Calculated properties

orthorhombic PuNi in Cmcm / DFT-r2SCAN / mass density: 12.82 g/cm³ / cohesive energy per atom: 4.15 eV per atom; vs lab value: density 12.9 g/cm³ (TlI type, X-ray)
Hf4NiIr3 in Amm2, wavelength: 633, thickness: 10 / r2SCAN, from the optical spectrum / intraband plasma energy ħω_p: 3.64 eV